Simulation summary

## K2PS5 [#2]
r2SCAN+rVV10 shifted to the HSE06 gap results
refractive index at 589 nm (at 37° from b): 2.03
refractive index at 589 nm (at 28° from a): 2.12
refractive index at 589 nm (at 15° from c): 2.33

## K2SbB3O8 [#14]
r2SCAN shifted to the HSE06 gap results
refractive index at 589 nm (at 3° from c): 1.62
refractive index at 589 nm (along b): 1.64
refractive index at 589 nm (nearly perpendicular to the bc plane): 1.67

## KB4O6F [#9]
r2SCAN shifted to the HSE06 gap results
refractive index at 589 nm (nearly perpendicular to the ab plane): 1.44
refractive index at 589 nm (along b): 1.54
refractive index at 589 nm (at 7° from a): 1.54

## BiCaS2Cl [#12]
r2SCAN shifted to the HSE06 gap+SOC results
refractive index at 589 nm (at 43° from c): 2.42
refractive index at 589 nm (at 41° from a): 2.78
refractive index at 589 nm (along b): 2.97

## AlScO3 [#11]
r2SCAN shifted to the HSE06 gap results
refractive index at 589 nm (at 28° from a): 1.76
refractive index at 589 nm (at 10° from c): 1.79
refractive index at 589 nm (along b): 1.83

## PbRb2P2S6 [#166]
r2SCAN shifted to the HSE06 gap+SOC results
refractive index at 589 nm (across c): 2.98
refractive index at 589 nm (along c): 3.14

## CuLiCsBr4 [#2]
r2SCAN+rVV10 shifted to the HSE06 gap results
refractive index at 589 nm (at 14° from a): 2.14
refractive index at 589 nm (at 16° from c): 2.23
refractive index at 589 nm (at 18° from b): 2.33

## ZnRb2GeSe4 [#121]
r2SCAN+rVV10 shifted to the HSE06 gap results
refractive index at 589 nm (across c): 2.31
refractive index at 589 nm (along c): 2.56

## K2PbP4O12 [I-4]
r2SCAN shifted to the HSE06 gap results
refractive index at 589 nm (across c): 1.64
refractive index at 589 nm (along c): 1.66

## CoRa2B6O12 [#148]
r2SCAN+U shifted to the HSE06 gap results
refractive index at 589 nm (across c): 1.74
refractive index at 589 nm (along c): 1.66

## Ni(N2H5)2(SO4)2 [P-1]
r2SCAN+U+rVV10 shifted to the HSE06 gap results
refractive index at 589 nm (at 28° from c): 1.64
refractive index at 589 nm (at 44° from b): 1.65
refractive index at 589 nm (at 46° from b): 1.65

## Na2N8H27P3 [#11]
r2SCAN+rVV10 shifted to the HSE06 gap results
refractive index at 589 nm (at 18° from c): 1.71
refractive index at 589 nm (at 23° from a): 1.77
refractive index at 589 nm (along b): 1.93